{"formula": "RbCa23Zr3TaO32", "sg": "Cm, no. 8", "xc": "r2SCAN0", "net moment [μB/formula unit]": 0.00}
{"formula": "YTh2C6", "sg": "C2/c, no. 15", "xc": "DFT-PBEsol", "net moment [μB/formula unit]": 0.00}